monoclinic CoNbScSi2 in C2/m
functional: PET-OMat-S (machine-learned potential)
volume of the conventional unit cell (20 atoms): 300.4 Å³
volume per atom: 15.02 Å³

triclinic Ca3RuC4N4 in P1
functional: r²SCAN+rVV10
volume of the conventional unit cell (Z = 1): 183.1 Å³
volume per atom: 15.26 Å³

calcium-intercalated graphite (CaC6)
functional: DFT-r2SCAN
volume of the conventional unit cell (hexagonal axes, Z = 3): 216.7 Å³

HfGe2O6 in C2/c
functional: DFT-r2SCAN
volume of the conventional unit cell (36 atoms): 504.4 Å³

tetragonal SiS2 in I-42d
functional: PET-OMat-S+D3(BJ) (machine-learned potential)
volume of the conventional unit cell: 256.0 Å³
number of formula units Z: 4
volume per atom: 21.33 Å³

HfZrAl2N4 in R3m
functional: PET-OMat-S (machine-learned potential)
volume of the conventional unit cell (hexagonal axes): 247.7 Å³
number of atoms in the cell: 24

Sr2PaN3 in C2/m
functional: DFT-r2SCAN
volume of the conventional unit cell (Z = 4): 416.4 Å³

cubic BiSn4In4Sb3 in P-43m
functional: r²SCAN+rVV10+SOC
volume of the conventional unit cell (12 atoms): 385.0 Å³